Computed values

HSE06 with spin–orbit coupling gives p-type conduction in rhombohedral YInS2 [R3m] an absolute Seebeck coefficient S(T = 600 K) at doping level N = 1e+18 cm⁻³ of 457 uV/K, an absolute Seebeck coefficient S(T = 600 K) at doping level N = 1e+19 cm⁻³ of 263 uV/K and an absolute Seebeck coefficient S(T = 600 K) at doping level N = 1e+20 cm⁻³ of 101 uV/K. r²SCAN+rVV10 predicts that tetragonal Cs2RbAg2Br7 [I4/mmm] has an Im ε_inter at ħω = 0.5 eV of 6.7, an Im ε_inter at ħω = 0.75 eV of 6.1, an Im ε_inter at ħω = 1 eV of 6.7, an Im ε_inter at ħω = 1.25 eV of 5.8, an Im ε_inter at ħω = 1.5 eV of 2.7 and an Im ε_inter at ħω = 2 eV of 0.98. r²SCAN+rVV10 gives the 121Sb Mössbauer spectrum of hexagonal Sr5Sb3 [P6_3/mcm] a chemical isomer shift of antimony with respect to InSb of 1.33 mm/s, a signed quadrupole coupling constant (QCC) of Sb of -2.16 mm/s, a Vzz at the Sb nucleus of 4.93 ×10²¹ V/m² and an asymmetry parameter of the electric field gradient at Sb of 0.92. DFT-HSE06 predicts that monoclinic PtV3O9 [C2/c] has a calculated spin-resolved band gap (one channel) of 2.83 eV. DFT-r2SCAN gives Ra2LuAg5S6 [C2/m] a 4d-projected electron count per Ag site in the occupied bands of 9.8, a mean energy of the filled silver 4d states measured from the valence band edge of -3.64 eV, a 5d-projected electron count per Lu site in the occupied bands of 1.9, a 4f-projected electron count per Lu site in the occupied bands of 14, a mean energy of the filled lutetium 4f states measured from the valence band edge of -4.85 eV and a 3p-projected electron count per S site in the occupied bands of 5.1. HSE06 with spin–orbit coupling predicts that monoclinic ordered CdSnSb0.5As1.5 [C2] has a 300 K intrinsic carrier concentration of 6.5e+16 cm^-3, a 600 K intrinsic carrier concentration of 6.7e+17 cm^-3 and a 900 K intrinsic carrier concentration of 2.3e+18 cm^-3. DFT-r2SCAN gives tetragonal LaSc2Ru [P4/mmm] a reflectance at 450 nm of 47 %, a reflectance at 550 nm of 57 %, a reflectance at 633 nm of 61 % and a reflectance at 650 nm of 61 %. DFT-r2SCAN gives Hf4PtCu [Cmmm] an E_form of -0.48 eV per atom. r²SCAN, against HSE06's band edges gives an Ir_Ge center in tetragonal ZnBeGe2N4 [I-4] an EC − ED of 1.86 eV, an acceptor level above the VBM of 2.93 eV and a deepest defect transition level, from the nearer of the VBM and CBM of 1.86 eV. r²SCAN+rVV10 predicts that hexagonal Er5Ga3 [P6_3/mcm] has an ωp,max of 2.13 eV and an ωp,max/ωp,mid of 1.4. HSE06 with spin–orbit coupling gives p-type conduction in monoclinic LiAlP2S6 [C2/c] a highest power factor normalised by the relaxation time at 300 K of 10 ×10¹⁰ W/(m K² s), a highest power factor normalised by the relaxation time at 600 K of 19 ×10¹⁰ W/(m K² s) and a highest power factor normalised by the relaxation time at 900 K of 25 ×10¹⁰ W/(m K² s). DFT-r2SCAN gives orthorhombic Ca2YPt3 [Cmmm] an E_form of -1.08 eV per atom.